DFT results

Compound	Space group	Functional	Result
YZrAl4	F-43m	DFT-r2SCAN	average volume of yttrium atoms by Bader partitioning 16.0 Å3; average volume of zirconium atoms by Bader partitioning 18.8 Å3; average volume of aluminum atoms by Bader partitioning 19.5 Å3
YScN2	R-3m	DFT-r2SCAN	average volume of yttrium atoms by Bader partitioning 12.4 Å3; average volume of scandium atoms by Bader partitioning 9.1 Å3; average volume of nitrogen atoms by Bader partitioning 15.2 Å3
CuPdSb4	P2_1/c	DFT-r2SCAN	average volume of palladium atoms by Bader partitioning 19.7 Å3; average volume of copper atoms by Bader partitioning 14.9 Å3; average volume of antimony atoms by Bader partitioning 25.5 Å3
Y8BiSb5	I-4	r2SCAN+rVV10	average volume of yttrium atoms by Bader partitioning 18.2 Å3; average volume of bismuth atoms by Bader partitioning 41.8 Å3; average volume of antimony atoms by Bader partitioning 40.9 Å3
Cu10In7	C2/m	DFT-r2SCAN	average volume of copper atoms by Bader partitioning 13.8 Å3; average volume of indium atoms by Bader partitioning 19.4 Å3
Cr4Mn2N3Zn3	C2/c	DFT-r2SCAN	average volume of chromium atoms by Bader partitioning 10.3 Å3; average volume of manganese atoms by Bader partitioning 10.9 Å3; average volume of zinc atoms by Bader partitioning 16.0 Å3; average volume of nitrogen atoms by Bader partitioning 9.5 Å3
Au5Ca4Zn3	Pm	DFT-r2SCAN	average volume of calcium atoms by Bader partitioning 14.0 Å3; average volume of gold atoms by Bader partitioning 29.4 Å3; average volume of zinc atoms by Bader partitioning 18.1 Å3
AuSe2V	P6_3/mmc	DFT-r2SCAN	average volume of gold atoms by Bader partitioning 26.0 Å3; average volume of vanadium atoms by Bader partitioning 10.6 Å3; average volume of selenium atoms by Bader partitioning 23.4 Å3
Ca2LaNi3Pt6	R-3m	DFT-r2SCAN	average volume of calcium atoms by Bader partitioning 12.5 Å3; average volume of lanthanum atoms by Bader partitioning 20.1 Å3; average volume of nickel atoms by Bader partitioning 12.6 Å3; average volume of platinum atoms by Bader partitioning 20.8 Å3
Ba4Nb2O9	P6_3/m	DFT-r2SCAN	average volume of barium atoms by Bader partitioning 25.4 Å3; average volume of niobium atoms by Bader partitioning 9.3 Å3; average volume of oxygen atoms by Bader partitioning 16.2 Å3
Se6SnSr5	C2/m	r2SCAN+rVV10	average volume of strontium atoms by Bader partitioning 19.4 Å3; average volume of tin atoms by Bader partitioning 25.0 Å3; average volume of selenium atoms by Bader partitioning 39.5 Å3
C8H13ClN4O3	C2	r2SCAN+rVV10	average volume of carbon atoms by Bader partitioning 7.4 Å3; average volume of hydrogen atoms by Bader partitioning 4.4 Å3; average volume of oxygen atoms by Bader partitioning 17.3 Å3; average volume of nitrogen atoms by Bader partitioning 13.3 Å3; average volume of chlorine atoms by Bader partitioning 32.8 Å3
Co2Ga2V3	R-3m	DFT-r2SCAN	average volume of vanadium atoms by Bader partitioning 11.0 Å3; average volume of cobalt atoms by Bader partitioning 13.6 Å3; average volume of gallium atoms by Bader partitioning 14.0 Å3
Lu3O2F5	Pnma	DFT-r2SCAN	average volume of lutetium atoms by Bader partitioning 11.4 Å3; average volume of oxygen atoms by Bader partitioning 12.7 Å3; average volume of fluorine atoms by Bader partitioning 12.5 Å3
AuGe4La2Rh3	P-4m2	DFT-r2SCAN	average volume of lanthanum atoms by Bader partitioning 21.1 Å3; average volume of rhodium atoms by Bader partitioning 20.2 Å3; average volume of gold atoms by Bader partitioning 22.1 Å3; average volume of germanium atoms by Bader partitioning 16.8 Å3
Ti	P6_3/mmc	DFT-r2SCAN	average volume of titanium atoms by Bader partitioning 17.3 Å3